Mg2OSe (#59), Al dopant on a Mg site (Al(Mg)), 2b position, fractional coordinates 0.25, 0.75, 0.45
functional: DFT-HSE06
remark: further charges may be stable
transition level above valence band (+1/0): 3.55 eV
transition level below conduction band (+1/0): 0.02 eV

UPdSi (#62)
functional: DFT-r2SCAN
nearest neighbours (Pd–Si): 2.54 Å
nearest neighbours (U–Pd): 2.99 Å